First-principles data

DFT-r2SCAN run on rhombohedral CoAgSe₂ [R3m] finished: conventional cell volume (hexagonal axes) = 227.8 Å³, number of atoms in the cell = 12, volume per atom = 18.98 Å³
rev-vdW-DF2 run on tetragonal HCl [I4mm] finished: conventional cell volume = 77.27 Å³, number of atoms in the cell = 4, volume per atom = 19.32 Å³
DFT (LDA) run on hexagonal RhIr₂Mg₃Si₃ [P-62m] finished: conventional cell volume (9 atoms) = 129.0 Å³, volume per atom = 14.33 Å³
AM05 run on B2 AlCo [Pm-3m] finished: conventional cell volume (2 atoms) = 22.47 Å³
SevenNet-0 (machine-learned potential) run on Cs2SiF6 [Fm-3m] finished: conventional cell volume = 743.8 Å³, number of atoms in the cell = 36, volume per atom = 20.66 Å³
DFT-r2SCAN run on monoclinic LuS₂ [C2/m] finished: conventional cell volume = 259.3 Å³, number of formula units Z = 4
DFT-PBEsol run on orthorhombic Pb₃STe₂ [Cmmm] finished: conventional cell volume (24 atoms) = 745.8 Å³
DFT-r2SCAN run on trigonal ordered Ba₀.₂₅Sr₀.₇₅Zn₂ [P3m1] finished: conventional cell volume (12 atoms) = 275.3 Å³
DFT-r2SCAN run on tetragonal PdMnLaGe₂ [I-4m2] finished: conventional cell volume = 195.6 Å³, number of formula units Z = 2
DFT-PBE run on Mg8Pd [I4/mmm] finished: conventional cell volume (18 atoms) = 376.9 Å³
SevenNet-0 (machine-learned potential) run on orthorhombic ordered Hf₀.₂₅Zr₀.₇₅S₂ [Amm2] finished: conventional cell volume = 496.8 Å³, number of atoms in the cell = 24, volume per atom = 20.70 Å³
DFT-r2SCAN run on rhombohedral ZnNiPtLa [R3m] finished: conventional cell volume (hexagonal axes, Z = 3) = 234.6 Å³